Within r2SCAN+U, Mn$_{3}$CrO$_{6}$ (manganese chromium oxide) in R-3 (at 300 K) is found to have a median phonon MFP for thermal transport of 73 nm, a median phonon group velocity (heat-carrying modes) of 4.1 km s⁻¹ and a median lifetime of the phonons responsible for heat conduction of 12 ps.

Within r2SCAN+rVV10, C8H16MnN8O6 in P21/c is found to have a Curie–Weiss temperature of -0.49 K.

The (110) face of Ti$_{5}$FeSb$_{2}$ (titanium iron antimonide) in I4/mcm (top layer Ti$_{2}$Sb$_{2}$, then 2 Ti and, on the other side, top layer 2 Ti, then Sb) was studied in DFT-r2SCAN, where its γ$_{avg}$ equals 1.37 J/m^2 and its mean direction-averaged surface stress (tensile positive) equals 0.6 N/m.

Within r2SCAN+rVV10, Y$_{6}$Bi$_{3}$SbSe$_{2}$ in C2/m is found to have a ΔH$_{f}$ of -1.48 eV atom⁻¹.